Computed values

As7 Co3 Na2 Ni9 (No. 174) (double counting: fixed, kelvin: 600) was studied in PBEsol+DMFT at 600 K with a fixed double counting, paramagnetic, where its energy gap from paramagnetic DMFT equals 0.0 eV, its DMFT mass renormalization equals 1.6, its Sommerfeld constant per formula unit calculated within DMFT equals 42.7 mJ/(mol K²), its largest long-lived local moment of the paramagnet along a single axis from dynamical mean-field theory equals 0.5 μB and its largest equal-time local moment along one axis in DMFT equals 1.51 μB.
Within PBEsol+DMFT at 600 K, paramagnetic, Cr1 In2 S4 (No. 141) (double counting: following, kelvin: 600) is found to have an energy gap from paramagnetic DMFT of 0.0 eV, a largest long-lived local moment of the paramagnet along a single axis from dynamical mean-field theory of 3.9 μB and a largest equal-time local moment along one axis in DMFT of 4.02 μB.